Crystal	Symmetry	Functional	Result
AlAs$_2$AuLi$_2$	R3m, no. 160	MACE-MPA-0 (machine-learned potential)	volume of the unit cell (hexagonal axes) 338.8 Å³; number of atoms in the cell 18; volume per atom 18.82 Å³
AlAuPdZr	F-43m, no. 216	GGA-PBEsol	volume of the unit cell (Z = 4) 271.7 Å³
AlIn$_3$N$_2$P$_2$	Cmm2, no. 35	DFT-LDA	volume of the unit cell (16 atoms) 291.0 Å³; volume per atom 18.19 Å³
orthorhombic CsCrW2O8	Pccm	PBE+U	volume of the unit cell 379.7 Å³; number of atoms in the cell 24; volume per atom 15.82 Å³